Computed values

| crystal | space group | method | result |
|---|---|---|---|
| beta-CaSiO₃ | P-1 | HSE06 | calculated minimum direct energy gap 6.83 eV |
| Li₂GeO₃ | Cmc2₁ | PBE | isotropic shear modulus 41.7 GPa; Young's modulus of a randomly oriented polycrystal 104 GPa; orientation-averaged Poisson's ratio 0.244; elastic modulus C11 125 GPa; elastic modulus C12 40.1 GPa; elastic modulus C13 41.5 GPa |